Within Boltzmann equation in r2SCAN+U, ZnV2O4 (I41/a) (remark: without scattering by spins) is found to have a ratio of the best direction's lattice thermal conductivity to the worst's at 300 K by the Boltzmann equation in r2SCAN+U of 1.07, a lattice thermal conductivity in its worst direction at 300 K by the Boltzmann equation in r2SCAN+U of 26.21 W/(m K) and a mean lattice thermal conductivity in r2SCAN+U at 300 K of 26.83 W/(m K).